Calculated properties

BaB2S4 [No. 66]; r2SCAN; NN B–S separation: 1.93 angstrom; NN Ba–S separation: 3.24 angstrom
ScRhGe [Ima2]; r2SCAN; NN Rh–Ge separation: 2.51 angstrom; NN Sc–Ge separation: 2.73 angstrom
HfZrB4 [Immm]; r2SCAN; nearest-neighbour spacing d(B–B): 1.82 angstrom; NN Hf–B separation: 2.53 angstrom; NN Zr–B separation: 2.53 angstrom
BaZrGeO5 [No. 15]; r2SCAN; NN Ge–O separation: 1.77 angstrom; NN Zr–O separation: 2.01 angstrom; NN Ba–O separation: 2.55 angstrom
Ba3Pt2Sb4 [No. 12]; r2SCAN+rVV10; NN Pt–Sb separation: 2.64 angstrom; NN Ba–Sb separation: 3.51 angstrom
CsDyGeBr6 [No. 149]; r2SCAN+rVV10; NN Dy–Br separation: 2.79 angstrom; NN Ge–Br separation: 2.80 angstrom; NN Cs–Br separation: 3.56 angstrom
K2BaThTe4 [No. 10]; r2SCAN+rVV10; NN Th–Te separation: 3.11 angstrom; NN Ba–Te separation: 3.42 angstrom; NN K–Te separation: 3.43 angstrom
SrPd6Al12 [R-3m]; r2SCAN; NN Pd–Al separation: 2.49 angstrom; NN Sr–Al separation: 3.30 angstrom
La2Pt3Zn [No. 69]; r2SCAN; NN Pt–Zn separation: 2.48 angstrom; NN La–Pt separation: 3.08 angstrom
ScZrSi [No. 129]; r2SCAN; NN Sc–Si separation: 2.81 angstrom; nearest-neighbour spacing d(Zr–Zr): 2.87 angstrom
C4H8K2N4NiO10 [P21/c]; r2SCAN+U+rVV10; NN O–H separation: 0.98 angstrom; NN C–O separation: 1.25 angstrom; NN C–N separation: 1.31 angstrom; NN Ni–N separation: 1.87 angstrom; NN K–O separation: 2.65 angstrom
Cu3Ag [No. 129]; r2SCAN; nearest-neighbour spacing d(Cu–Cu): 2.48 angstrom; NN Cu–Ag separation: 2.72 angstrom
Nb4MoS8 [No. 194]; r2SCAN; NN Nb–S separation: 2.45 angstrom; NN Mo–S separation: 2.47 angstrom
Sc11Nb3O24 [P1]; r2SCAN; NN Nb–O separation: 1.90 angstrom; NN Sc–O separation: 2.01 angstrom
Th6CoTl2 [No. 189]; r2SCAN; NN Th–Co separation: 2.82 angstrom; NN Th–Tl separation: 3.30 angstrom
BiIn2Te3 [Immm]; r2SCAN+rVV10; NN In–Te separation: 3.14 angstrom; NN Bi–Te separation: 3.16 angstrom
K2SeBr6 [No. 128]; r2SCAN+rVV10; NN Se–Br separation: 2.58 angstrom; NN K–Br separation: 3.40 angstrom
V4CN [No. 14]; r2SCAN; NN V–N separation: 1.97 angstrom; NN V–C separation: 1.99 angstrom
Rb2AgPbCl6 [P21/c]; r2SCAN+rVV10; NN Ag–Cl separation: 2.59 angstrom; NN Pb–Cl separation: 2.72 angstrom; NN Rb–Cl separation: 3.34 angstrom
Th2Te3O11 [No. 14]; r2SCAN; NN Te–O separation: 1.87 angstrom; NN Th–O separation: 2.21 angstrom
BaMn(CO3)2 [No. 148]; r2SCAN+U; NN C–O separation: 1.29 angstrom; NN Mn–O separation: 2.16 angstrom; NN Ba–O separation: 2.78 angstrom
CuF3 [No. 167]; r2SCAN; NN Cu–F separation: 1.88 angstrom
CsPuAu2Sb2 [No. 164]; r2SCAN+rVV10; NN Au–Sb separation: 2.71 angstrom; NN Pu–Au separation: 3.19 angstrom; NN Cs–Sb separation: 3.88 angstrom
RbK2Cu2Cl6 [No. 12]; r2SCAN+rVV10; NN Cu–Cl separation: 2.19 angstrom; NN K–Cl separation: 3.12 angstrom; NN Rb–Cl separation: 3.30 angstrom
Sc5Pd2Pt5 [No. 12]; r2SCAN; NN Sc–Pt separation: 2.58 angstrom; nearest-neighbour spacing d(Pt–Pt): 2.79 angstrom; NN Sc–Pd separation: 2.80 angstrom
ScCoIr2B2 [No. 65]; r2SCAN; NN Co–B separation: 2.00 angstrom; NN Ir–B separation: 2.19 angstrom; nearest-neighbour spacing d(Sc–Sc): 2.97 angstrom
GaVF4 [No. 15]; r2SCAN+U; NN V–F separation: 1.92 angstrom; NN Ga–F separation: 2.22 angstrom
Ni11As8 [P41212]; r2SCAN; NN Ni–As separation: 2.29 angstrom
Sc3S2 [No. 166]; r2SCAN; NN Sc–S separation: 2.58 angstrom
Ni6GeS2 [No. 107]; r2SCAN; NN Ni–S separation: 2.12 angstrom; NN Ni–Ge separation: 2.49 angstrom
Sr3AgAl3 [No. 12]; r2SCAN; nearest-neighbour spacing d(Al–Al): 2.63 angstrom; NN Ag–Al separation: 2.71 angstrom; NN Sr–Al separation: 3.34 angstrom; NN Sr–Ag separation: 3.38 angstrom
K3AsO3S [R3c]; r2SCAN; NN As–O separation: 1.69 angstrom; NN As–S separation: 2.20 angstrom; NN K–O separation: 2.68 angstrom